Q: What does r2SCAN+SOC give for Ge3Si3C2 (R3m)?
A: The conventional cell volume (hexagonal axes, 24 atoms) is 383.2 Å³.

Task: estimate the r2SCAN-L result for AlGaRu2Ge (I4_1/amd).
Answer: volume of the conventional unit cell 558.4 Å³, number of formula units Z 8 and volume per atom 13.96 Å³

Q: What does r2SCAN+U give for Fe2Sr3TeO9 (P-3m1)?
A: The unit cell volume is 185.5 Å³, the number of atoms in the cell is 15 and the volume per atom is 12.37 Å³.

Q: What does hybrid DFT (HSE06) give for Y2CTe (P6_3/mmc)?
A: The unit cell volume (8 atoms) is 177.9 Å³.